Computed values

| Formula | Symmetry | Case | Functional | Result |
|---|---|---|---|---|
| Sr₃SeTe₂ | P-3m1, trigonal | - | PET-OMAD-S (machine-learned potential) | bulk modulus 37 GPa |
| CaGeSiO₅ | C2/c, monoclinic | at 600 K | r2SCAN meta-GGA | frequency below which heat is carried (50%) 80 cm-1; frequency below which heat is carried (90%) 322 cm-1 |
| HfY₂O₅ | Cmcm, orthorhombic | - | r2SCAN meta-GGA | magnetic moment 0.0 μB/atom |
| PaNiCaS₄ | P2₁/m, monoclinic | - | r2SCAN meta-GGA | states at the Fermi level 0.22 per eV per atom |